At the rVV10 level, BiIn3Se6 [Pm] shows a volume of the conventional unit cell (10 atoms) of 278.5 Å³.

According to PBE, zinc metasilicate [Pmn21] has a volume of the conventional unit cell (Z = 2) of 141.9 Å³.

At the PET-OMat-S (machine-learned potential) level, lanthanum arsenate [I41/amd] shows a volume of the conventional unit cell (Z = 4) of 369.2 Å³ and a volume per atom of 15.38 Å³.

According to r2SCAN, NaCu4Sb2 [R-3m] has a volume of the conventional unit cell (hexagonal axes, Z = 3) of 395.9 Å³.

According to PET-OMat-S (machine-learned potential), Hf4CN2 [I4/mmm] has a volume of the conventional unit cell of 190.5 Å³ and a number of formula units Z of 2.

At the HISS level, Zn2SnTe2Se2 [P2] shows a volume of the conventional unit cell (7 atoms) of 200.8 Å³.

At the PET-OMAD-S (machine-learned potential) level, ordered GeS0.5Te0.5 [R-3m] shows a volume of the conventional unit cell (hexagonal axes, 24 atoms) of 532.8 Å³ and a volume per atom of 22.20 Å³.

According to TM, YNi2SiP [I4mm] has a volume of the conventional unit cell of 140.5 Å³, a number of atoms in the cell of 10 and a volume per atom of 14.05 Å³.

At the PET-OMAD-S (machine-learned potential) level, NbTiAlC [P-3m1] shows a volume of the conventional unit cell of 111.7 Å³ and a number of atoms in the cell of 8.

According to HISS+SOC, Sc3Te [Cmcm] has a volume of the conventional unit cell of 378.6 Å³ and a number of formula units Z of 4.

At the r2SCAN level, BaSrC2O6 [P21/m] shows a volume of the conventional unit cell of 291.7 Å³ and a number of formula units Z of 2.

According to r2SCAN, V2B [I4/mcm] has a volume of the conventional unit cell of 124.8 Å³ and a number of formula units Z of 4.